Compound	Space group	System	Theory	Remark	Result
PtS	P42/mmc	interstitial Li	HSE	-	donor level (+/0) above Ev 1.63 eV; donor ionization energy (+/0) 0.02 eV
α-quartz SiO2	P3221	Hf on Si's site next to a vacancy of Si	r²SCAN	the host may rearrange around Hf_Si–v_Si(-1); Hf_Si–v_Si(-4) can rearrange into a lower defect; Hf_Si–v_Si(-4) has rearranged away from the named sites; Hf_Si–v_Si(-4) may not be converged; Hf_Si–v_Si can rearrange into a lower defect	transition level (−/4−) above Ev 4.95 eV
HfZrO4	Pc	Al on Zr's site next to Si on Hf's site, an ordered alloy	HSE	some electrons of Al_Zr–Si_Hf(-2) may be the host's own; some electrons of Al_Zr–Si_Hf(-3) may be the host's own	triple acceptor level (2−/3−) above Ev 5.26 eV; triple acceptor level (2−/3−) below Ec 0.33 eV
SrMg₃TiN₄	I4₁/a	Nb_{Ti}	HSE	further charges may be stable	donor level (+/0) above Ev 3.18 eV; donor ionization energy (+/0) 0.41 eV; acceptor ionization energy (0/−) 3.36 eV; acceptor level (0/−) below Ec 0.23 eV
Na3SbO3	I-43m	Cr on Sb's site	DD-RSH-CAM	-	donor level (+/0) above Ev 1.04 eV; donor ionization energy (+/0) 4.43 eV; acceptor ionization energy (0/−) 4.47 eV
GeSi2O6	C2/c	P on Si's site	r2SCAN with HSE06 band edges	-	transition level (+/−) above Ev 5.05 eV; transition level (+/−) below Ec 1.58 eV
tricalcium tungstate (Ca₃WO₆)	R3̄	Ni_{W}, position 3a, x/a = 0, y/b = 0, z/c = 0	r2SCAN with HSE06 band edges	-	transition level (3−/4−) above Ev 4.74 eV; transition level (3−/4−) below Ec 0.14 eV
MgCdO₂	Cm	N_{O}, position 2a, x/a = 0.31, y/b = 0, z/c = 0.46	HSE	-	donor level (+/0) above Ev 0.73 eV; donor ionization energy (+/0) 1.70 eV; acceptor ionization energy (0/−) 2.09 eV; acceptor level (0/−) below Ec 0.33 eV
CuScS2	P3m1	interstitial Sc	r2SCAN with HSE06 band edges	further charges may be stable	triple donor level (3+/2+) above Ev 1.01 eV; triple donor level (3+/2+) below Ec 0.88 eV; double donor level (2+/+) above Ev 1.68 eV; double donor level (2+/+) below Ec 0.21 eV
amorphous TeO2	-	interstitial Cu, mean over sites	HSE	this method failed its lab check; a learned potential made the glass; the carrier often lies away from the defect	triple donor level (3+/2+) above Ev 0.87 eV; triple donor level (3+/2+) below Ec 3.05 eV; transition level (3+/+) above Ev 1.25 eV; transition level (3+/+) below Ec 2.67 eV
Ru2Si3	Pbcn	B on Si's site, site 8d at 0.18 0.06 0.59	HSE	-	acceptor ionization energy (0/−) 0.00 eV; acceptor level (0/−) below Ec 1.09 eV
platinum disulfide (PtS₂)	R3̄m	P_{S}	HSE	-	donor level (+/0) above Ev 0.18 eV; donor ionization energy (+/0) 1.58 eV; acceptor ionization energy (0/−) 0.82 eV; acceptor level (0/−) below Ec 0.94 eV
amorphous ZrO2	-	Al on Zr's site, mean over sites	r²SCAN	the same calculation in HSE06 failed its lab check; a learned potential made the glass	acceptor ionization energy (0/−) 0.37 eV
wurtzite zinc oxide	P6₃mc	(S_{O}–Cu_{Zn}) defect complex	PBE0	Cu_Zn–S_O can rearrange into a lower defect; at or just beyond a band edge in HSE06	acceptor ionization energy (0/−) 2.98 eV; acceptor level (0/−) below Ec 0.23 eV
Ba₂OTe	P4/nmm	F_{Te}	DD-RSH-CAM	-	donor level (+/0) above Ev 2.96 eV; donor ionization energy (+/0) 0.25 eV
monoclinic gallium oxide	-	(Oᵢ–Ti_{Ga}) defect complex	PBE0	-	double donor level (2+/+) above Ev 1.09 eV; transition level (+/−) above Ev 2.83 eV